First-principles data

With r2SCAN, we obtain for the (1 0 1) surface of Nb5Re2Os in I4/mmm a surface energy of 2.9 J/m2.

With r2SCAN, we obtain for the (02-21) surface of Dy2Fe14Al3 in R-3m a surface energy of 1.9 J/m2.